[TASK] BaRhO6I (space group P312): conduction-band effective mass = 1.27 mₑ
[r²SCAN+D4] Sb2S2Te (space group R-3m): conduction-band effective mass = 0.16 mₑ